Calculated properties

At the r2SCAN level, tetragonal MnNi2Pd9 (space group P4/mmm, tetragonal) shows an energy above hull of 39 meV/atom, a cohesive energy of 4.22 eV/atom, a states at Fermi level of 1.07 per eV per atom, an unenhanced Sommerfeld coefficient of 30.1 mJ/(mol K²) and a density of 10.95 g/cm³.
At the r2SCAN level, rhombohedral CsTlO2 (space group R-3m, rhombohedral) shows a vibrational entropy (50 K) of 19.6 J/(mol K), a vibrational entropy (100 K) of 50.4 J/(mol K), a vibrational entropy (200 K) of 99.2 J/(mol K), a vibrational entropy (298 K) of 133.6 J/(mol K), a vibrational entropy (600 K) of 200.0 J/(mol K) and a vibrational entropy (1000 K) of 250.0 J/(mol K).
According to r2SCAN+rVV10, SnO2-SiO2-ZnO-In2O3 glass (30.9 mol% SiO2, 16 mol% ZnO and 6.4 mol% In2O3, balance SnO2) (remark: a learned potential made the glass) has a vibrational entropy at 300 K of 2.24 k_B per atom and a zero-point energy of 77.6 meV/atom.
According to r2SCAN, monoclinic CoNi3Pt (space group P2_1/m, monoclinic) has an energy above hull of 68 meV/atom, a cohesive energy of 4.89 eV/atom, a states at Fermi level of 1.20 per eV per atom, an unenhanced Sommerfeld coefficient of 14.20 mJ/(mol K²), a density of 12.21 g/cm³ and a formation energy with spin-orbit coupling of -0.014 eV/atom.
At the PBEsol+DMFT level, orthorhombic Cr3Pd2 (space group Fmmm, orthorhombic) shows an electronic heat capacity coefficient γ of 14.635 mJ/(mol K²).
At the PBEsol+DMFT level, tetragonal Pd2Ni2AsP (space group P4mm, tetragonal) shows an electronic heat capacity coefficient γ of 9.018 mJ/(mol K²).
According to PBEsol+DMFT, orthorhombic Ni6TaSb (space group Cmmm, orthorhombic) (keeping the Ni6BiSb lattice) has an electronic heat capacity coefficient γ of 14.512 mJ/(mol K²).
According to r2SCAN, Pd3Sn with nickel occupying 5 out of 15 palladium sites (remark: it fails the test of stability) has a volume change on forming from the elements of -11.95 %, a heat of formation of -0.3737 eV/atom and an energy above competing phases of 0.0600 eV/atom.
According to r2SCAN, La2NiPd4As3 (space group P-4m2) has an energy above hull of 86 meV/atom, a cohesive energy of 4.64 eV/atom, a states at Fermi level of 0.53 per eV per atom, an unenhanced Sommerfeld coefficient of 12.5 mJ/(mol K²) and a density of 8.60 g/cm³.
According to r2SCAN, orthorhombic CrAu14Al (space group Amm2, orthorhombic) has an energy above hull of 29 meV/atom, a cohesive energy of 3.50 eV/atom, a states at Fermi level of 0.30 per eV per atom, an unenhanced Sommerfeld coefficient of 11.2 mJ/(mol K²), a density of 16.95 g/cm³ and a formation energy with spin-orbit coupling of -0.066 eV/atom.
According to r2SCAN, rhombohedral Hf5Al2C3 (space group R-3m, rhombohedral) has an energy above hull of 10 meV/atom, a cohesive energy of 7.03 eV/atom, a states at Fermi level of 0.24 per eV per atom, an unenhanced Sommerfeld coefficient of 5.6 mJ/(mol K²), a density of 10.35 g/cm³ and a formation energy with spin-orbit coupling of -0.848 eV/atom.
According to r2SCAN, Hf2Ga5 (space group P4/mbm) has an energy above hull of 113 meV/atom, a cohesive energy of 4.18 eV/atom, a states at Fermi level of 0.61 per eV per atom, an unenhanced Sommerfeld coefficient of 10.01 mJ/(mol K²), a density of 9.14 g/cm³ and a formation energy with spin-orbit coupling of -0.338 eV/atom.